DFT results

Q: What does HSE06 + spin-orbit coupling give for holes in Ba2Sr(AsO4)2 (R-3m)?
A: The Seebeck coefficient at 300 K and a carrier concentration of 1e+18 cm⁻³ is 708 μV K⁻¹, the Seebeck coefficient at 300 K and a carrier concentration of 1e+19 cm⁻³ is 510 μV K⁻¹, the Seebeck coefficient at 300 K and a carrier concentration of 1e+20 cm⁻³ is 315 μV K⁻¹ and the Seebeck coefficient at 300 K and a carrier concentration of 1e+21 cm⁻³ is 138 μV K⁻¹.

Q: What does r2SCAN meta-GGA give for Rb2SiTe3O12 (R-3m)?
A: The mean net atomic charge of Rb from Bader analysis is 0.91 e, the mean net atomic charge of Si from Bader analysis is 3.35 e, the mean net atomic charge of Te from Bader analysis is 3.51 e and the mean net atomic charge of O from Bader analysis is -1.31 e.

Q: What does r2SCAN meta-GGA give for the neutral point defect V_O in MnSrSiO5 (C2/c)?
A: The total magnetic moment difference (cell with one vacancy minus perfect cell) is 2 Bohr magnetons.

Q: What does PBEsol+DMFT give for zinc rhodium oxide (Fd-3m)?
A: The long-time d-shell moment in the paramagnet (maximum over sites) is 0.032 Bohr magnetons and the largest equal-time local magnetic moment of any d shell is 0.975 Bohr magnetons.

Task: estimate the r2SCAN with HSE06 band edges result for Zn-site vanadium in RbZn2HP2O8 (P-1) (Wyckoff site 2i, x = 0.31, y = 0.39, z = 0.89).
Answer: triple donor level (+3/+2) below E_c 5.92 eV, double donor level (+2/+1) above E_v 1.55 eV, double donor level (+2/+1) below E_c 4.40 eV, donor level (+1/0) above E_v 3.98 eV and donor level (+1/0) below E_c 1.98 eV

Task: estimate the r2SCAN+rVV10 result for UInCsTe3 (P2_1/m).
Answer: magnetization 0.12 T and degree of spin polarisation at the Fermi energy 71 %

Q: What does HSE06 hybrid DFT give for LaCeO2Br2 (P4mm)?
A: The computed bandgap energy is 3.54 eV.

Task: estimate the r2SCAN meta-GGA result for RuGe2 (C2/m).
Answer: r.m.s. velocity on the Fermi surface 2.30 10⁵ m/s, a-axis plasma frequency 1.32 eV, plasma frequency along the b axis 0.94 eV and ω_p,c 1.55 eV